| formula | symmetry | case | functional | remark | result |
|---|---|---|---|---|---|
| CeCo2Cl8 | C2/c, #15 | - | r2SCAN+U+rVV10 | - | E_hull 48 meV per atom; density 3.54 g/cm³ |
| TiSiC2 | P-4m2, #115 | +1% [001] uniaxial strain | HSE06 | - | calculated band-gap energy 0.99 eV |
| orthorhombic LaYO3 | Pnma | face: (1 2 1), atoms: as cut | a search for surface states (r2SCAN) | - | calculated total extent of surface states into the band gap 2.58 eV; calculated extension of filled surface states into the gap from the valence band edge 1.84 eV; calculated in-gap extent of unoccupied surface states below the bulk CBM 0.74 eV |
| Sr2Mg2Cu | C2/c, #15 | - | r2SCAN | - | mean Bader effective charge QB of Sr 1.17 e; mean Bader effective charge QB of Mg 0.10 e; mean Bader effective charge QB of Cu -2.54 e |
| La2Ir4Ga3Ge | P-4m2 | - | r2SCAN | - | zz component of the La electric-field-gradient tensor in its principal axis system -0.42 ×10²¹ V/m²; modulus of the lanthanum nuclear quadrupole coupling e²Qq/h 2.11 MHz; position of the highest-frequency peak in the lanthanum NQR spectrum 0.445 MHz; zz component of the Ge electric-field-gradient tensor in its principal axis system -2.71 ×10²¹ V/m²; EFG asymmetry parameter η at the Ge site 0.00 |
| MgIrAl2 | Cmcm | - | r2SCAN | - | ρλ figure of merit along the worst transport axis 41.5 ×10⁻¹⁶ Ω m² |
| Sr3BrCl5 | Amm2, #38 | at the lattice parameters of Ba3BrCl5 | DD-RSH-CAM | - | calculated direct gap Eg,dir 7.658 eV |
| Co2PtNiAlSi | I212121, #24 | (100) plane strained biaxially by -1% | PBEsol | without LO-TO splitting | maximum zone-center phonon frequency (no LO-TO splitting) 443 cm⁻¹ |